1. K2BaInAs2 [Pmc21]: r²SCAN+rVV10 ωp 1.80 eV, √⟨v_F²⟩ 4.24 ×10⁵ m/s, resistivity–mean free path product (ρλ) 67.2 ×10⁻¹⁶ Ω m², lowest plasma frequency ωp 0.45 eV, highest plasma frequency ωp in any direction 2.63 eV, resistivity scaling figure of merit ρλ for the best axis 32.6 ×10⁻¹⁶ Ω m²
2. HfPdAu2 [Pmmn]: r2SCAN meta-GGA ωp 4.41 eV, √⟨v_F²⟩ 5.73 ×10⁵ m/s, resistivity–mean free path product (ρλ) 16.0 ×10⁻¹⁶ Ω m², lowest plasma frequency ωp 3.50 eV, highest plasma frequency ωp in any direction 5.17 eV, resistivity scaling figure of merit ρλ for the best axis 11.4 ×10⁻¹⁶ Ω m²
3. Cu7ZnAl4 [P-1]: r2SCAN meta-GGA ωp 6.84 eV, √⟨v_F²⟩ 11.0 ×10⁵ m/s, resistivity–mean free path product (ρλ) 12.1 ×10⁻¹⁶ Ω m², lowest plasma frequency ωp 6.32 eV, highest plasma frequency ωp in any direction 7.62 eV, resistivity scaling figure of merit ρλ for the best axis 10.1 ×10⁻¹⁶ Ω m²
4. RhAuSb4 [P21/c]: r2SCAN meta-GGA ωp 2.23 eV, √⟨v_F²⟩ 4.53 ×10⁵ m/s, resistivity–mean free path product (ρλ) 49.1 ×10⁻¹⁶ Ω m², lowest plasma frequency ωp 2.03 eV, highest plasma frequency ωp in any direction 2.32 eV, resistivity scaling figure of merit ρλ for the best axis 45.2 ×10⁻¹⁶ Ω m²
5. MgPd2In3 [Cmcm]: r2SCAN meta-GGA ωp 4.37 eV, √⟨v_F²⟩ 8.51 ×10⁵ m/s, resistivity–mean free path product (ρλ) 22.9 ×10⁻¹⁶ Ω m², lowest plasma frequency ωp 2.57 eV, highest plasma frequency ωp in any direction 6.18 eV, resistivity scaling figure of merit ρλ for the best axis 11.9 ×10⁻¹⁶ Ω m²
6. Zr3Co2IrGa3 [P-62m]: r2SCAN meta-GGA ωp 2.73 eV, √⟨v_F²⟩ 2.74 ×10⁵ m/s, resistivity–mean free path product (ρλ) 19.1 ×10⁻¹⁶ Ω m², lowest plasma frequency ωp 2.32 eV, highest plasma frequency ωp in any direction 3.39 eV, resistivity scaling figure of merit ρλ for the best axis 12.4 ×10⁻¹⁶ Ω m²
7. Na2MnScS4 [P2/m]: r2SCAN meta-GGA ωp 1.34 eV, √⟨v_F²⟩ 2.72 ×10⁵ m/s, resistivity–mean free path product (ρλ) 78.9 ×10⁻¹⁶ Ω m², lowest plasma frequency ωp 0.79 eV, highest plasma frequency ωp in any direction 1.74 eV, resistivity scaling figure of merit ρλ for the best axis 49.3 ×10⁻¹⁶ Ω m²
8. ScZr3Fe [Pnma]: r2SCAN meta-GGA ωp 1.85 eV, √⟨v_F²⟩ 1.79 ×10⁵ m/s, resistivity–mean free path product (ρλ) 29.1 ×10⁻¹⁶ Ω m², lowest plasma frequency ωp 1.37 eV, highest plasma frequency ωp in any direction 2.50 eV, resistivity scaling figure of merit ρλ for the best axis 18.2 ×10⁻¹⁶ Ω m²
9. Sr3In3Ga8 [Immm]: r2SCAN meta-GGA ωp 4.29 eV, √⟨v_F²⟩ 7.14 ×10⁵ m/s, resistivity–mean free path product (ρλ) 20.6 ×10⁻¹⁶ Ω m², lowest plasma frequency ωp 3.30 eV, highest plasma frequency ωp in any direction 4.87 eV, resistivity scaling figure of merit ρλ for the best axis 17.7 ×10⁻¹⁶ Ω m²
10. La3Cu2In [P4/mmm]: r2SCAN meta-GGA ωp 4.00 eV, √⟨v_F²⟩ 4.53 ×10⁵ m/s, resistivity–mean free path product (ρλ) 15.6 ×10⁻¹⁶ Ω m², lowest plasma frequency ωp 3.97 eV, highest plasma frequency ωp in any direction 4.06 eV, resistivity scaling figure of merit ρλ for the best axis 14.9 ×10⁻¹⁶ Ω m²
11. BaMg3Pt2 [C2/m]: r2SCAN meta-GGA ωp 3.01 eV, √⟨v_F²⟩ 4.96 ×10⁵ m/s, resistivity–mean free path product (ρλ) 29.1 ×10⁻¹⁶ Ω m², lowest plasma frequency ωp 2.29 eV, highest plasma frequency ωp in any direction 3.49 eV, resistivity scaling figure of merit ρλ for the best axis 22.1 ×10⁻¹⁶ Ω m²
12. SrAu3Sb2 [P-1]: r²SCAN+rVV10 ωp 2.08 eV, √⟨v_F²⟩ 4.90 ×10⁵ m/s, resistivity–mean free path product (ρλ) 61.2 ×10⁻¹⁶ Ω m², lowest plasma frequency ωp 1.45 eV, highest plasma frequency ωp in any direction 2.55 eV, resistivity scaling figure of merit ρλ for the best axis 44.2 ×10⁻¹⁶ Ω m²